Cu1 Pt2 Sc2 Zn1 (#72); DFT-r2SCAN; 400–700 nm absorption cross section per volume of a sphere in water in the small-particle limit 16 μm²/μm³; 700–1350 nm absorption cross section per volume of a sphere in water in the small-particle limit 5.5 μm²/μm³
Au1 Fe1 Sn2 (#164); DFT-r2SCAN; 400–700 nm absorption cross section per volume of a sphere in water in the small-particle limit 13 μm²/μm³; 700–1350 nm absorption cross section per volume of a sphere in water in the small-particle limit 3.9 μm²/μm³